First-principles data

- (001) chalcopyrite In0.5Ga0.5P surface (I-42d), outermost layer half a layer of InGa, subsurface 2 P, from the bulk band edges: hybrid DFT (HSE06) surface ionisation energy 4.80 eV
- (10-10) rhombohedral GaF3 surface, slab thickness = 4.3 Å: HISS (remark: doubtful: the cells may differ in a second way, such as a distortion that only some of them made, so their differences needn't come from the stated change) surface ionisation energy 12.66 eV
- zinc iron fluoride (ZnFeF4) (Cmmm), (110) face, outermost layer F, subsurface Zn, from the bulk band edges: hybrid DFT (HSE06) surface ionisation energy 6.41 eV
- Ba4TiP4 (P-43n), (210) surface, ending in BaP (out of Ba5P) over 3 Ba (out of Ba5P), BaP (out of Ba2P), BaP5, Ti, Ba5P (out of Ba5P2) and Ba2P5, from the bulk band edges: r2SCAN+rVV10 surface ionisation energy 3.17 eV
- (101) Ruddlesden-Popper SrLa2Al2O7 surface (I4/mmm), outermost layer O, subsurface La, from the bulk band edges: hybrid DFT (HSE06) surface ionisation energy 4.83 eV
- (010) ZnSiO3 surface (Pnc2), slab thickness = 10.8 Å: hybrid DFT (HSE06) surface ionisation energy 7.79 eV
- (010) Nd2Co(SO4)2(TeO3)2 surface (P-1), outermost layer O, subsurface O and O, from the bulk band edges: hybrid DFT (HSE06) (remark: 4f levels left out) surface ionisation energy 7.33 eV
- lithium arsenide (Li3As) (P63/mmc), (10-10) face, outermost layer half a layer of Li, subsurface Li2As, from the bulk band edges: hybrid DFT (HSE06) surface ionisation energy 3.24 eV
- rubidium chromium selenide (Rb6Cr2Se7) (C2), (20-1) face: r2SCAN+rVV10 surface ionisation energy 3.28 eV
- (010) beta-Ba2TiO4 surface, outermost layer half a layer of Ba2O2, subsurface Ba, 2 O, Ti, O, O, Ti, 2 O, Ba and Ba2O2, from the bulk band edges: DFT (r2SCAN) surface ionisation energy 4.51 eV
- (21-30) wurtzite CdSe surface (P63mc), outermost layer CdSe, subsurface CdSe, from the bulk band edges: r2SCAN+rVV10 surface ionisation energy 5.99 eV [lab value: CdSe (wurtzite, P63mc): surface ionisation energy = 6.62 eV (photothreshold)]
- (110) TiGe2O6 surface (C2/c): DFT (r2SCAN) surface ionisation energy 7.91 eV
- (10-1) monoclinic SnF2 surface, outermost layer F, subsurface Sn, from the bulk band edges: hybrid DFT (HSE06) surface ionisation energy 5.81 eV
- (100) Ag2CuPS4 surface (I-4), slab thickness = 11.1 Å: HSE03 surface ionisation energy 6.33 eV
- Ca4CoO6 (R-3c), (11-20) surface: r2SCAN+rVV10 surface ionisation energy 3.86 eV
- MgIn2N2 (R-3m), (0001) surface, ending in In over N, from the bulk band edges: hybrid DFT (HSE06) surface ionisation energy 5.47 eV